Task: estimate the MACE-MPA-0 (machine-learned potential) result for Be3Zn4S5Se2 [R3m].
Answer: unit cell volume (hexagonal axes, Z = 3) 786.5 Å³

Task: estimate the DFT-PBE result for FeGa3 [P42/mnm].
Answer: conventional cell volume (Z = 4) 257.8 Å³

Task: estimate the r2SCAN+rVV10 result for tin sesquiselenide [P-3m1].
Answer: unit cell volume (5 atoms) 131.1 Å³

Task: estimate the vdW-DF2 result for D022 VPd3 [I4/mmm].
Answer: unit cell volume 128.2 Å³ and number of formula units Z 2

Task: estimate the CHGNet 0.3.0 (machine-learned potential) result for ordered Mg0.25Cd0.75F2 [Pm-3m].
Answer: volume of the conventional unit cell (12 atoms) 157.2 Å³

Q: What does DFT-HSE06 give for ordered HfIn0.5Ga0.5 [P4/mmm]?
A: The conventional cell volume (4 atoms) is 79.47 Å³ and the volume per atom is 19.87 Å³.

Q: What does r2SCAN+rVV10 give for Cs2PbBr4Cl2 [I4/mmm]?
A: The cell volume (18 atoms) is 613.4 Å³.

Q: What does DFT-PBEsol give for B2AsN [P-4m2]?
A: The unit-cell volume (Z = 1) is 37.81 Å³.

Q: What does DFT-r2SCAN give for copper hydride [P6_3mc]?
A: The conventional cell volume is 31.48 Å³ and the number of atoms in the cell is 4.

Task: estimate the DFT-r2SCAN result for LiYSTe [P3m1].
Answer: cell volume V 106.7 Å³ and number of atoms in the cell 4

Task: estimate the vdW-DF-cx result for Hf2SnS4Se2 [P-3m1].
Answer: unit cell volume (Z = 1) 208.1 Å³ and volume per atom 23.12 Å³

Q: What does DFT-r2SCAN give for Hf2(O2)(PO4)2 [Cmce]?
A: The unit cell volume (56 atoms) is 684.3 Å³ and the volume per atom is 12.22 Å³.

Q: What does DFT-HSE06 give for Ti3C2N [I4/mmm]?
A: The volume of the unit cell is 116.8 Å³ and the number of atoms in the cell is 12.

Task: estimate the r2SCAN+rVV10 result for potassium trifluoroberyllate [Cmc2_1].
Answer: cell volume V (Z = 4) 279.6 Å³

Q: What does mBEEF give for Th2N2Se [P-3m1]?
A: The volume of the unit cell is 99.86 Å³ and the number of formula units Z is 1.

Task: estimate the r2SCAN+rVV10 result for C8H7ClO2Ru [P-1].
Answer: volume of the conventional unit cell 431.8 Å³ and number of formula units Z 2